{"formula": "Ag2TeS3", "sg": "Cc", "case": "Te vacancy, in the growth that favours it most", "xc": "r2SCAN with HSE06 band edges", "remark": "further charges may be stable", "formation energy for E_F in the middle of the band gap [eV]": 0.94}
{"formula": "Na3Tm2InSe6", "sg": "#12", "case": "N-on-Se substitution, 4i, frac. coords. 0.25 0 0.73, growth conditions minimizing the defect's E_form", "xc": "r2SCAN+rVV10 with HSE06 band edges", "formation energy for E_F in the middle of the band gap [eV]": 2.31}
{"formula": "LiC2O2", "sg": "#12", "case": "S-on-O substitution, lattice site 4h, frac. coords 0 0.26 0.5, in the growth limit where the defect forms most readily", "xc": "r2SCAN with HSE06 band edges", "formation energy for E_F in the middle of the band gap [eV]": 0.84}
{"formula": "BaAg2GeSe4", "sg": "I222", "case": "La on Ba's site, in the growth that favours it most", "xc": "r2SCAN+rVV10 with HSE06 band edges", "formation energy for E_F in the middle of the band gap [eV]": 1.08}
{"formula": "AgInS2", "sg": "#166", "case": "antisite In on the Ag sublattice, at the allowed chemical potentials that minimize its formation energy", "xc": "r2SCAN with HSE06 band edges", "remark": "further charges may be stable", "formation energy for E_F in the middle of the band gap [eV]": -0.16}
{"formula": "RbAgSe4", "sg": "#19", "case": "Cl-on-Se substitution, Wyckoff site 4a, (x, y, z) = (0.19, 0.86, 0.1), atomic chemical potentials minimizing the defect formation energy", "xc": "r2SCAN+rVV10 with HSE06 band edges", "formation energy for E_F in the middle of the band gap [eV]": 1.37}
{"formula": "CaSi(BO3)2", "sg": "#148", "case": "F-on-O substitution, at the allowed chemical potentials that minimize its formation energy", "xc": "r2SCAN with HSE06 band edges", "formation energy for E_F in the middle of the band gap [eV]": 1.14}
{"formula": "Cs2LiScCl6", "sg": "#166", "case": "vacancy on the Cl sublattice, lattice site 18h, frac. coords 0.16 0.84 0.46, in the growth limit where the defect forms most readily", "xc": "r2SCAN+rVV10 with HSE06 band edges", "formation energy for E_F in the middle of the band gap [eV]": -0.94}